First-principles data

* anatase TiO2 [I41/amd], interstitial H, in the growth that favours it most: r2SCAN with HSE06 band edges defect formation energy of the +1 charge state for E<sub>F</sub> at the valence band edge -2.29 eV, defect formation energy of the 0 charge state for E<sub>F</sub> at the valence band edge 1.34 eV
* W<sub>2</sub>Sr<sub>3</sub>O<sub>9</sub> [C2/c], hydrogen at an interstitial site (H<sub>i</sub>): r2SCAN with HSE06 band edges (+/0) thermodynamic transition level above the valence band edge 3.68 eV, (+/0) thermodynamic transition level below the conduction band edge 0.62 eV
* ScInBiO2 [I4mm]: DFT-LDA computed E<sub>g</sub> 0.00 eV
* WNiF<sub>6</sub> [R-3]: DFT (r2SCAN) (remark: doubtful) directional harmonic mean hole mass ⟨1/m<sub>h</sub>*⟩⁻¹ 2.870 m0